{"compound": "Mg2RuIrZn2", "space_group": "Amm2, No. 38", "system": "1/1 superlattice", "method": "PBEsol", "mean distance from Ru to its 12 nearest neighbours [Å]": 2.753}